DFT results

Cs3MoF7 (P4/mbm)
functional: r²SCAN+U
heat of formation: -3.0 eV per atom

SnMnAg₂Te₄ (#121)
functional: r²SCAN+rVV10 shifted to the HSE06 gap
refractive index in the long-wavelength limit: 3.15
high-frequency relative permittivity: 9.94
589 nm refractive index: 2.97
optical anisotropy Δn in the long-wavelength limit: 0.093
Δn(589 nm): 0.152
energy at which direct absorption first reaches 1 per micrometre: 0.81 eV

film of Zr₃GeO₈(101) [I4̄2m] on WN(0001) [P6̄m2]
functional: r²SCAN+rVV10
remark: this method missed its lab check
film ε∞,zz (z along the surface normal): 4.86

BeCu₂SiSe₄ (#121), Li dopant on a Be site (LiBe)
functional: HSE06
E(0/−) - E_VBM: 0.08 eV
E_CBM - E(0/−): 1.62 eV

Cu₂Mg₂Y (#11)
functional: r2SCAN
number of 4d electrons per yttrium atom in filled states: 2.6
DOS-weighted average of E − EF over occupied Y 4d states: -1.89 eV
number of 3d electrons per copper atom in filled states: 9.8
DOS-weighted average of E − EF over occupied Cu 3d states: -3.19 eV

CoTe₃(31̄2̄1) slab (#162), spin polarisation off
functional: r²SCAN+rVV10
surface formation energy: 0.6 J/m^2

Sc₂GeS₄ (#12)
functional: MACE-MPA-0 (machine-learned potential)
softest optical mode frequency at q = 0 (negative if unstable): 38.74 cm-1

SnMnSr (#129), pressurized to 1 GPa
functional: PBEsol+DMFT
maximum dynamically screened moment of a d shell in the paramagnetic state: 4.684 μ_B
largest equal-time local magnetic moment of any d shell: 4.722 μ_B

TlAu₃Cs₄ (#25)
functional: r2SCAN
plasma frequency: 1.95 eV
root mean square (RMS) electron velocity on the Fermi surface: 4.16 ×10⁵ m/s
λ × ρ0: 60.9 ×10⁻¹⁶ Ω m²
minimum plasma frequency: 0.48 eV
maximum Drude plasma frequency: 2.65 eV
ρλ along the most favorable axis: 35.2 ×10⁻¹⁶ Ω m²

BiLa₅ (#65)
functional: r2SCAN
μ_Bi: 0.04 μ_B

Mo₂NbTaS₈ (#25), neutral vacant Mo site (VMo) (site 1 of 2), 24-atom cell, chemical potentials of the pure elements
functional: OFR2
remark: doubtful: it includes the strain energy of another functional's geometry
formation enthalpy: 6.5 eV

In₂Li₂SiSe₆ (#9), vacant Si site (VSi)
functional: r²SCAN+rVV10 with HSE06 band edges
remark: further charges may be stable
E(2+/0) - E_VBM: 0.91 eV
E_CBM - E(2+/0): 1.55 eV
E(0/2−) - E_VBM: 1.81 eV
E_CBM - E(0/2−): 0.64 eV